First-principles data

1. Na2PSe2S in C2/m: HSE06 calculated least direct gap 3.25 eV, calculated band gap with spin-orbit coupling 2.87 eV
2. C5H5CdIN6O in P21/c, no. 14: HSE06 calculated least direct gap 3.38 eV, calculated band gap with spin-orbit coupling 3.16 eV, calculated least direct gap with spin-orbit coupling 3.16 eV